Calculated properties

Ca2InBi6 [C2/m] was studied in r2SCAN+rVV10, where its density of states at the Fermi level equals 0.43 per eV per atom.
The (110) surface of orthorhombic Ta4LiB5 [#63] was studied in r²SCAN, where its E_vac − EF equals 4.08 eV.
trigonal ReNaKCl6 [#163] was studied in r2SCAN+rVV10, where its shortest Re–Cl bond length equals 2.37 Å, its shortest Na–Cl bond length equals 2.76 Å and its shortest K–Cl bond length equals 3.07 Å.
Within r²SCAN, the (100) surface of V5CrSi2 [P-4m2] (ending in half a plane of V over V2Si and, on the other side, ending in half a plane of V over VCrSi) is found to have a mean specific surface energy of 2.57 J m⁻² and a mean direction-averaged surface stress (tensile positive) of 2.0 N/m.
Within r2SCAN+rVV10, V2MoO6 [P42/mnm] (remark: doubtful: it includes the strain energy of another functional's geometry) is found to have a heat of formation of -2.44 eV/atom.
Within ensemble Monte Carlo (on r2SCAN's valleys corrected by HSE06, with an input set by hand), chalcopyrite BeSnAs2 [I-42d] (bands: hse06, direction: fastest, kelvin: 300, field: 100, length: 50, mass: 0.06, height: 0.43) (remark: with an input chosen by hand, with couplings borrowed from higher states) is found to have a peak drift velocity vp of electrons of 2.02 10⁷ cm/s, an applied field needed to bring electrons to 90% of their highest drift velocity of 5.2 kV/cm, a field strength at which the electron drift velocity vd peaks of 8.0 kV/cm, an electron drift velocity reduction from E_peak to 2E_peak of 21 %, an electron drift velocity vd at E = 100 kV/cm of 0.86 10⁷ cm/s and an average electron energy at 100 kV/cm of 0.595 eV.
monoclinic Nb2Ti2Hf [#11] was studied in r²SCAN, where its mean atoms-in-molecules (AIM) basin volume for Hf equals 19.0 Å³, its mean atoms-in-molecules (AIM) basin volume for Ti equals 14.3 Å³ and its mean atoms-in-molecules (AIM) basin volume for Nb equals 22.7 Å³.
monoclinic Al2GaSb3 [#9] was studied in r2SCAN and r2SCAN+rVV10 (remark: signs depend on the cell's orientation), where its linear electro-optic coefficient r23 equals 1.50 pm/V, its linear electro-optic coefficient r13 equals 1.49 pm/V, its linear electro-optic coefficient r53 equals -0.01 pm/V and its linear electro-optic coefficient r31 equals 0.01 pm/V.